Computed values

[r2SCAN+SOC] C18H8N4O2 [C2/m, #12]: valence spin splitting = 0.00 meV, valence spin splitting coefficient α = 0.00 eV Å, conduction spin splitting = 0.00 meV, conduction spin splitting coefficient α = 0.00 eV Å
[r2SCAN] TaVB2 [Amm2]: elastic constant (C11) = 617 GPa, elastic constant (C12) = 161 GPa, elastic constant (C13) = 116 GPa, elastic constant (C22) = 522 GPa, elastic constant (C23) = 159 GPa, elastic constant (C33) = 607 GPa
[r2SCAN] CaCuZnMnSe4 [Cm, #8]: largest atomic moment = 4.26 μB, magnetisation = 0.00 T, size of the spin polarisation at Fermi level = 0.00 %, lead of parallel spins over the best other order = -102 meV per magnetic atom
[PBEsol] MgMnBr6 [P312, #149]: density = 4.685 g/cm³, mean distance to the nearest neighbour = 2.464 Å, lattice constant a = 6.259 Å, lattice constant c = 5.837 Å, mean distance from the Br site to its 2 nearest neighbours = 2.559 Å
[HSE06 with spin-orbit coupling where it matters] Tl2Ge2O7 [Fd-3m]: mean electron effective mass = 0.17 electron masses
[r2SCAN] V4Fe2Pt3 [I4/mmm, #139]: shear modulus = 108 GPa, Young's modulus = 281 GPa
[r2SCAN] V3RuRh2 [Cmmm, #65]: electrons per atom (filled shells, V 3d) = 3.8, band centre from the Fermi level (filled shells, V 3d) = -2.13 eV, electrons per atom (filled shells, Ru 4d) = 7.3, band centre from the Fermi level (filled shells, Ru 4d) = -2.95 eV, electrons per atom (filled shells, Rh 4d) = 8.3, band centre from the Fermi level (filled shells, Rh 4d) = -3.26 eV
[HSE06] GaAs (110) on top of AgInS2 (110) (remark: not checked against measurements): valence offset (film less substrate) = 0.89 eV, conduction offset (film less substrate) = 0.77 eV
[r2SCAN] La2CoGaSn [P4/mmm, #123]: states at the Fermi level per eV per atom of its element (Sn 5p) = 0.60
[r2SCAN] Na3YSc2Se6 [C2/m, #12]: mean Bader basin volume (Na) = 9.5 Å³, mean Bader basin volume (Y) = 14.9 Å³, mean Bader basin volume (Sc) = 10.9 Å³, mean Bader basin volume (Se) = 36.9 Å³
[r2SCAN] KTiS2 [R-3m, #166]: mean Bader basin volume (K) = 19.5 Å³, mean Bader basin volume (Ti) = 9.9 Å³, mean Bader basin volume (S) = 27.2 Å³
[r2SCAN shifted to the HSE06 gap] CaScPuO6 [P-31c, #163]: refractive index at 589 nm (across c) = 2.34, refractive index at 589 nm (along c) = 2.10
[HSE06, with r2SCAN's spin-orbit correction] ordered Ba0.5Ca0.5Te2 [P4/nbm, #125]: calculated band gap in the photodiode = 0.82 eV
[PET-OMat-S (machine-learned potential)] Na2ThAs2 [P-3m1], -1.2% biaxial strain in the (11-20) plane: lowest optical phonon at the zone centre (negative if imaginary) = 101.8 cm⁻¹
[r2SCAN+rVV10 shifted to the HSE06 gap] Rb2LiCaBr5 [Cmc21]: onset of direct absorption at 1 per μm = 5.73 eV, calculated onset above band gap = 0.14 eV, onset of direct absorption at 10 per μm = 6.56 eV, direct absorption at 589 nm = 0.00 per μm, efficiency of an ideal solar cell 0.5 μm thick by direct absorption = 0.0 %
[r2SCAN] Rb2MnFe(CN)6 [R-3m, #166]: volume = 17.9 Å³ per atom